Task: estimate the DFT (r2SCAN) result for ScAl3B4O12 (space group C2).
Answer: magnetic moment 0.00 μB per formula unit